DFT-r2SCAN predicts that orthorhombic Y2RuZn2 [Immm] has a Vzz at the Zn nucleus of 7.46 ×10²¹ V/m², a (Vxx − Vyy)/Vzz at the Zn site of 0.80, an unsigned quadrupole coupling constant (QCC) of Zn of 22.0 MHz and a Zn NQR frequency ν_NQR (highest line) of 6.01 MHz.
r2SCAN+rVV10 gives monoclinic Na2BiAsSe4 [P2/m] a Vzz at the Bi nucleus of 3.03 ×10²¹ V/m², a (Vxx − Vyy)/Vzz at the Bi site of 0.39, an unsigned quadrupole coupling constant (QCC) of Bi of 30.9 MHz, a Bi NQR frequency ν_NQR (highest line) of 5.08 MHz, a Vzz at the As nucleus of -1.08 ×10²¹ V/m² and a (Vxx − Vyy)/Vzz at the As site of 0.05.